1. tetragonal ZnSnAs₂(110) covered by zinc-blende BeTe(110), fit 4: r²SCAN+rVV10 ideal work of adhesion 0.53 J/m², minimum distance across the interface 2.19 angstrom, potential step due to the interface dipole -0.12 eV